Calculated properties

Within HSE, KMnSe₂ in #119 (remark: doubtful: it relaxed to a cell whose proportions differ from the given one's by over 8%) is found to have a volume of the conventional unit cell of 220.3 Å³ and a number of formula units Z of 2.